DFT results

Task: estimate the r2SCAN result for Sc4Hf3TiN8 in R-3m.
Answer: unit cell volume (hexagonal axes, 48 atoms) 538.1 Å³

Q: What does r2SCAN+rVV10 give for ZnAg2SiO4 in Pc?
A: The cell volume V is 204.6 Å³, the number of formula units Z is 2 and the volume per atom is 12.79 Å³.

Q: What does HSE06 give for NbLa3O7 in Cmcm?
A: The unit cell volume is 655.6 Å³ and the number of atoms in the cell is 44.

Task: estimate the r2SCAN result for BeZrSi in P-6m2.
Answer: unit-cell volume (Z = 1) 43.65 Å³ and volume per atom 14.55 Å³

Task: estimate the r2SCAN result for NiCuPt10 in P2/m.
Answer: unit cell volume 179.4 Å³, number of atoms in the cell 12 and volume per atom 14.95 Å³

Q: What does r2SCAN+rVV10 give for ThPt3S4 in Pm-3n?
A: The cell volume (Z = 2) is 297.1 Å³.

Task: estimate the PBEsol+D3(BJ)-ATM result for GaIrHfMg in F-43m.
Answer: unit cell volume (16 atoms) 249.1 Å³

Task: estimate the HSE06 result for chalcopyrite-type SnZnSb2.
Answer: unit-cell volume 506.7 Å³ and number of atoms in the cell 16

Task: estimate the r2SCAN+rVV10 result for RuV2Ti in Immm.
Answer: cell volume V 110.4 Å³, number of atoms in the cell 8 and volume per atom 13.80 Å³

Task: estimate the HSE06+D3(BJ) result for AuNO2F6 in P2/m.
Answer: cell volume V (10 atoms) 138.4 Å³

Task: estimate the SevenNet-l3i5 (machine-learned potential) result for SnGe in P6_3mc.
Answer: conventional cell volume 116.6 Å³, number of formula units Z 2 and volume per atom 29.15 Å³

Task: estimate the r2SCAN result for MoTi12Zr3Ba16O48 in Cm.
Answer: volume of the conventional unit cell (160 atoms) 2141 Å³

Task: estimate the r2SCAN+rVV10 result for BeP2O6 in P4_32_12.
Answer: unit cell volume 414.7 Å³, number of formula units Z 4 and volume per atom 11.52 Å³

Task: estimate the r2SCAN result for Sc2FeZn3 in R-3m.
Answer: unit cell volume (hexagonal axes, 18 atoms) 291.8 Å³

Q: What does r2SCAN give for PbSi2 in P2/m?
A: The unit cell volume is 312.6 Å³ and the number of atoms in the cell is 12.

Task: estimate the r2SCAN result for Mg2ZnO3 in Immm.
Answer: unit-cell volume (12 atoms) 113.3 Å³

Task: estimate the r2SCAN result for Ag in Fm-3m.
Answer: unit-cell volume (4 atoms) 69.38 Å³

Q: What does rev-vdW-DF2 give for ThTe3 in P2_1/m?
A: The unit cell volume is 281.2 Å³ and the number of atoms in the cell is 8.

Q: What does PBEsol give for HfCuN2 in I4_1/amd?
A: The unit-cell volume (Z = 4) is 179.8 Å³.

Task: estimate the SevenNet-0 (machine-learned potential) result for VTa5 in P-3m1.
Answer: unit cell volume 105.2 Å³, number of formula units Z 1 and volume per atom 17.54 Å³

Task: estimate the PET-OMat-S (machine-learned potential) result for TiGeO4 in R-3m.
Answer: conventional cell volume (hexagonal axes) 831.7 Å³, number of atoms in the cell 36 and volume per atom 23.10 Å³

Q: What does MACE-MPA-0 (machine-learned potential) give for PtCs4O4 in C2/m?
A: The cell volume V (18 atoms) is 470.0 Å³.

Task: estimate the MACE-MPA-0 (machine-learned potential) result for Re2S2TeSe in Imm2.
Answer: volume of the conventional unit cell 494.6 Å³ and number of atoms in the cell 24

Q: What does PBEsol give for Mo13Cu3 in Amm2?
A: The cell volume (32 atoms) is 471.8 Å³ and the volume per atom is 14.74 Å³.